Computed values

KCuZrTe₃ (Cmcm); r2SCAN+rVV10; density ρ 5.51 g/cc; decomposition energy (negative if stable) -31 meV per atom; atomisation energy per atom 4.02 eV atom⁻¹
Ti₄GeC₂Sb (P-6m2); OFR2; formation enthalpy -0.84 eV atom⁻¹
CsTc(O₂)₂NCl (P2₁2₁2₁); r2SCAN with spin–orbit coupling; energy separation of the spin-split valence bands 2 meV; spin splitting Δ_CB 29 meV
AgCuSe (silver copper selenide) (Pnma); r²SCAN; distance between the nearest copper and selenium atoms 2.37 Å; distance between the nearest silver and selenium atoms 2.63 Å
ScRh₃(100)/SnSe(010) [Cmcm] junction; r2SCAN+rVV10 (remark: this method failed a lab check: work of separation); work of separation W_sep 2.01 J/m^2
C16H13ClO3 (P-1); r2SCAN+rVV10; formation enthalpy -0.17 eV atom⁻¹
ScV₄C₄H (I4/m); r²SCAN; atomic volume 9.5 Å3/atom
Rh(111)/t-ZrO₂(101) junction; r2SCAN+rVV10; minimum atom–atom distance between film and substrate 2.06 Å; interface dipole barrier 0.27 eV
Hf5Si3 (P63/mcm), (10-11) surface; r2SCAN+rVV10; surface energy γ 2.46 J/m^2
tapiolite ferrous tantalate; r2SCAN+U shifted to the HSE06 gap; calculated energy difference ΔE (absorption onset minus band gap) 0.50 eV; direct absorption edge (α = 10 μm⁻¹) 3.87 eV; linear absorption coefficient (direct transitions, 589 nm) 0.00 per μm; η_max of an ideal 0.5 μm thick solar cell (direct transitions only) 4.1 %
ScMgPtZn (F-43m); r²SCAN; imaginary part of the dielectric constant due to interband transitions at 0.5 eV 44; imaginary part of the dielectric constant due to interband transitions at 0.75 eV 54; imaginary part of the dielectric constant due to interband transitions at 1 eV 40; imaginary part of the dielectric constant due to interband transitions at 1.25 eV 17; imaginary part of the dielectric constant due to interband transitions at 1.5 eV 10; imaginary part of the dielectric constant due to interband transitions at 2 eV 5.1
CoPt₉In₂ (P4/mmm); r²SCAN; magnetization 0.21 T; spin polarization at E_F 3 %
Sc₃HfIr₁₂ (P4/mmm); r²SCAN; number of 3d electrons per scandium atom in filled states 2.0; DOS-weighted average of E − E_F over occupied Sc 3d states -2.79 eV; number of 5d electrons per hafnium atom in filled states 3.1; DOS-weighted average of E − E_F over occupied Hf 5d states -3.44 eV; number of 5d electrons per iridium atom in filled states 7.9; DOS-weighted average of E − E_F over occupied Ir 5d states -2.98 eV
Li₄CuNi₃O₈ (C2/m); HSE06; magnitude of the largest Ni magnetic moment within atomic spheres 0.90 μB; magnitude of the largest O magnetic moment within atomic spheres 0.12 μB
Mn₂CoPo₃ (P6₃/mmc); r²SCAN; formation enthalpy -0.09 eV atom⁻¹
NbIrB3 (Cmcm), (001) surface, 6.3 Å film; PET-MAD-S 1.6 (machine-learned potential); surface energy γ 2.45 J/m^2